Computed values

When Lu2YO3(OH)Se (space group R-3m) is calculated with G0W0@r2SCAN, the calculated G₀W₀ gap is 3.74 eV.